Simulation summary

Calculations on TaWNb2Si4P4 [I4mm] with r2SCAN+SOC yield a unit cell volume of 357.6 Å³ and a number of atoms in the cell of 24.
Calculations on RhSbTe [P213] with DFT (PBE) yield a unit-cell volume (12 atoms) of 272.2 Å³.
Calculations on Co3Cu [R-3m] with MACE-MPA-0 (machine-learned potential) yield a unit cell volume (hexagonal axes) of 134.1 Å³ and a number of atoms in the cell of 12.
Calculations on CsScZr2N4 [R-3m] with DFT (r2SCAN) yield a cell volume V (hexagonal axes) of 349.0 Å³ and a number of formula units Z of 3.
Calculations on Cs2FBr [R-3m] with PET-MAD-S 1.6+D3(BJ) (machine-learned potential) yield a cell volume (hexagonal axes) of 423.6 Å³ and a number of atoms in the cell of 12.
Calculations on Ni3RhSi2 [Pmc21] with DFT (r2SCAN) yield a cell volume (12 atoms) of 137.6 Å³.
Calculations on Cs2PdBr4 [P4/mmm] with DFT (PBE) yield a volume of the conventional unit cell of 313.7 Å³ and a number of formula units Z of 1.
Calculations on Ag8TiS6 [Pna21] with r2SCAN+rVV10 yield a unit cell volume (Z = 4) of 1179 Å³.
Calculations on Na2ZnO2 [P21/c] with DFT (r2SCAN) yield a unit-cell volume (Z = 4) of 257.8 Å³.
With DFT (r2SCAN), we obtain for Hf2SnGeO8 [Imm2] a cell volume of 278.4 Å³ and a number of atoms in the cell of 24.
Calculations on SnGeO4 [Cm] with PBEsol+U yield a volume of the unit cell of 308.1 Å³, a number of formula units Z of 4 and a volume per atom of 12.84 Å³.
With DFT (r2SCAN), we obtain for CuMg2ScS4 [P4/mmm] a unit cell volume (8 atoms) of 138.2 Å³.
With PET-MAD-S 1.6 (machine-learned potential), we obtain for Sc2ZnN [Cmcm] a cell volume V (Z = 4) of 240.3 Å³.
With DFT (r2SCAN), we obtain for SrCa5Se6 [C2/m] a cell volume (24 atoms) of 646.1 Å³.
With DFT (PBEsol), we obtain for CePd2In [Fm-3m] a unit cell volume (16 atoms) of 315.0 Å³.
Calculations on La2BCl [R-3m] with hybrid DFT (HSE06) yield a cell volume (hexagonal axes, Z = 3) of 313.7 Å³.